Computed values

[r²SCAN] La2YPd4Ge3 (P-4m2) (remark: metallic, and in good metals electrons carry most of the heat): average sound velocity = 1.82 km/s, θD = 197 K, minimum lattice thermal conductivity κ_min = 0.53 W/(m·K)